Simulation summary

TaCoNi4 (space group P6/mmm) / r2SCAN / magnetic polarization J 0.21 T / degree of spin polarisation at the Fermi energy -21 %
CeRbF4 (space group Pnma) / r²SCAN+U / magnetic polarization J 0.12 T
CaUP2O8 (space group Pnma) / r²SCAN+U / magnetic polarization J 0.16 T
La5Pb3C (space group P63/mcm) / r2SCAN / magnetic polarization J 0.046 T / degree of spin polarisation at the Fermi energy -46 %
C12H12N8NiO (space group P-1) / r²SCAN+rVV10 / magnetic polarization J 0.033 T
Co2S3 (space group R-3) / r2SCAN / magnetic polarization J 0.18 T / degree of spin polarisation at the Fermi energy 28 %
Ti5YSr4O15 (space group C2/m) / r²SCAN+U / magnetic polarization J 0.036 T / degree of spin polarisation at the Fermi energy 56 %
SnV5P6O24 (space group P1) / r²SCAN+U / magnetic polarization J 0.080 T / degree of spin polarisation at the Fermi energy 100 %